DFT results

Calculations on Y6PdSi2 (P-62m) with DFT (r2SCAN) yield a nearest neighbours (Y–Pd) of 2.94 Å and a nearest neighbours (Y–Si) of 2.99 Å.